Q: What does r²SCAN give for ScZrTi2Bi2 in I4mm?
A: The Bader volume averaged over Sc sites is 13.1 Å³, the Bader volume averaged over Zr sites is 19.0 Å³, the Bader volume averaged over Ti sites is 15.6 Å³ and the Bader volume averaged over Bi sites is 34.7 Å³.